Computed values

crystal & space group & system & functional & remark & result \\
\hline
orthorhombic Pt$_{2}$Sb & Cmc2$_{1}$ & - & DFT-r2SCAN & - & bulk modulus 170 GPa \\
cubic La$_{3}$Au$_{3}$Bi$_{4}$ & I-43d & T/K = 600 & r²SCAN+rVV10 & - & frequency ω at which the normalized cumulative κ$_{L}$ of 100 nm grains reaches 50% 29 cm-1; frequency ω at which the normalized cumulative κ$_{L}$ of 100 nm grains reaches 90% 58 cm-1 \\
trigonal PbCd$_{3}$S$_{2}$Te$_{2}$ & P3m1 & - & DFT-PBEsol & - & formation enthalpy -0.38 eV atom⁻¹ \\
monoclinic Fe$_{5}$Rh$_{2}$Pd$_{2}$ & C2/m & - & DFT-HSE06 & - & calculated band gap 0.00 eV \\
orthorhombic Sc$_{6}$Co$_{2}$Ge & Immm & - & DFT-r2SCAN & - & ħω_p (intraband, unscreened) 1.57 eV; smallest principal Drude plasma energy ħω_p 1.13 eV; lowest plasmon excitation energy 14.16 eV; α$_{s}$ (opaque sample) 44 %; visible transmittance T$_{vis}$ at a film thickness of 10 nm 22 %; width of the hyperbolic frequency range 0.00 eV \\
cubic cobalt rhodite (CoRh$_{2}$O$_{4}$) & Fd-3m & - & r²SCAN+U and HSE06 & - & high-frequency relative permittivity 6.15; ε$_{ionic}$ 3.94; index of refraction (n) 2.48; birefringence Δn 0.000; electronic zero-frequency reflectivity R(0) 0.181; electronic polarizability α$_{e}$ 11.7 Å³ per formula unit \\
orthorhombic Ba$_{2}$SrSnS$_{4}$ & Imma & - & r²SCAN+rVV10 & - & bulk modulus 52 GPa \\
Pb (111) bonded to La$_{2}$SiO$_{5}$ (100) (X1 oxyorthosilicate type) & - & - & r²SCAN+rVV10 & - & interfacial separation 2.91 Å \\
orthorhombic YSi$_{3}$N$_{5}$ & P2$_{1}$2$_{1}$2$_{1}$ & sulfur substitutional on nitrogen, Wyckoff 4a (0.18, 0.7, 0.7), at the chemical potential limit that most favors the defect & r²SCAN with HSE06 band edges & - & defect formation energy E^f for a mid-gap Fermi level 2.21 eV \\
cubic YZrIr$_{4}$ & F-43m & - & DFT-r2SCAN & - & electronic density of states at the Fermi level N(E$_{F}$) 0.63 per eV per atom \\
Cd2GeSe4 & Aem2 & - & MACE-MPA-0 (machine-learned potential) & - & volume per atom 28.7 Å3/atom \\
Ag4Au4Sn & I4/mmm & - & DFT-r2SCAN & - & calculated electronic band gap E$_{g}$ with SOC included 0.00 eV \\
tetragonal Nb$_{4}$V$_{3}$Mn$_{11}$ & P4/mmm & - & DFT-PBEsol & - & shear modulus μ 69 GPa; elastic modulus (E) 187 GPa \\
trigonal NiPtCl$_{6}$ & P-31c & - & r²SCAN+U+rVV10 & - & conduction-band effective mass 4.60 m₀ \\
hexagonal Nb$_{5}$Ge$_{3}$ & - & - & DFT-r2SCAN & - & magnetic moment per atom 0.00 μB/atom \\
rhombohedral CdGa$_{4}$P$_{4}$S & R3m & vacancy on the gallium sublattice, Wyckoff 3a (0, 0, 0.59), at the chemical potential limit that most favors the defect & r²SCAN with HSE06 band edges & further charges may be stable & E$_{f}$(q = +1, E$_{F}$ = E$_{VBM}$) 2.86 eV; E$_{f}$(q = 0, E$_{F}$ = E$_{VBM}$) 3.31 eV; E$_{f}$(q = -1, E$_{F}$ = E$_{VBM}$) 3.91 eV; E$_{f}$(q = -2, E$_{F}$ = E$_{VBM}$) 4.57 eV; E$_{f}$(q = -3, E$_{F}$ = E$_{VBM}$) 5.90 eV \\